Computed values

At the DFT-PBEsol level, Cu3AsO2Se2 (C2) (remark: without LO-TO splitting) shows a highest optical phonon frequency at Γ of 680 cm^-1. At the DFT (r2SCAN) level, Ti5Pt5AlGe2Si2 (I-4m2) shows a calculated band gap of 0.00 eV. According to DFT (r2SCAN), LaPdAuSn2 (P2_1/m) has a V/N of 23.7 Å^3/atom. According to r2SCAN+rVV10, Zr2CuGe4 (Cmcm) has a ΔEf of -0.60 eV/atom. According to hybrid DFT (HSE06), (C6H6O2)(C10H2N4) (P-1) has a calculated band gap of 1.53 eV. According to optB88-vdW, BaMg3S4 (P6_3/mmc) has a directionally averaged hole effective mass (harmonic mean) of 0.441 m_e. According to r2SCAN+rVV10, MgHBr (Pbca) has a density of states effective mass of holes of 5.1 m_e, a VB effective density of states at room temperature of 2.9e+20 cm⁻³ and an energy separation ΔE to the next valence band of 0.00 eV. According to DFT (r2SCAN), Y3Cu4Ge2Si2 (Immm) has a resistivity × MFP, worst axis of 47.0 ×10⁻¹⁶ Ω m².